Simulation summary

With r²SCAN+rVV10, we obtain for tetragonal NH4(HCl)4Cl (I41/a, no. 88) a formation enthalpy of -0.65 eV per atom.

With PBE+D3, we obtain for cubic CeIn3 (Pm-3m, no. 221) a formation enthalpy of -0.42 eV per atom. Experiment gives it a formation enthalpy of -47.88 kcal/mol (AuCu3 type, 298 K, DTA).

Calculations on cubic Ca6YS8 (Fm-3m, no. 225) with DFT (r2SCAN) yield a formation enthalpy of -2.27 eV per atom.

With B3LYP, we obtain for triclinic AgPd(IO3)3 (P-1, no. 2) (remark: it relaxed far from the starting structure) a formation enthalpy of -0.22 eV per atom.